At the PET-MAD-S 1.6 (machine-learned potential) level, GeTl2S4 (space group C2/m) shows a unit cell volume of 329.0 Å³ and a number of formula units Z of 2. At the r²SCAN level, C2Mn4Mo (space group Cmcm) shows a unit cell volume of 339.6 Å³, a number of formula units Z of 4 and a volume per atom of 12.13 Å³.